Crystal, Space group, Theory, Result
BaHf3O8Sr, #8, MACE-MPA-0 (machine-learned potential), unit cell volume 417.8 Å³; number of atoms in the cell 26
IrSnTe4, #10, BEEF-vdW, unit cell volume (6 atoms) 174.8 Å³; volume per atom 29.14 Å³
CuCdP, F-43m, r²SCAN, unit cell volume (Z = 4) 205.7 Å³; volume per atom 17.14 Å³
C10H4Bi2S2, P21/c, rVV10, unit cell volume (36 atoms) 518.4 Å³; volume per atom 14.40 Å³
Mo2SSe3, #2, r²SCAN+rVV10, unit cell volume (12 atoms) 248.4 Å³
HfSnS3Se, P3m1, PBE+D3(BJ), unit cell volume (6 atoms) 137.3 Å³
ScAlN2, Pmmn, PBEsol, unit cell volume 78.53 Å³; number of formula units Z 2
HgPb3Te4, #166, PET-OMat-S (machine-learned potential), "unit cell volume (hexagonal axes, Z = 3) 811.9 Å³"
BaInSi2Y3, #59, PBEsol, unit cell volume (Z = 2) 382.3 Å³
AuGd2Sn4, #115, PBEsol, unit cell volume 178.5 Å³; number of formula units Z 1
I4K2NaTl, #10, PBEsol, unit cell volume 321.1 Å³; number of formula units Z 1
Mn2RhAuSb2, P-4m2, PBEsol, unit cell volume 117.6 Å³; number of atoms in the cell 6